tetragonal UAsP in P4/nmm, (101) face, outermost layer P, subsurface As
functional: DFT (r2SCAN)
magnetic moment within the atomic spheres of the uppermost U atoms: 2.02 μB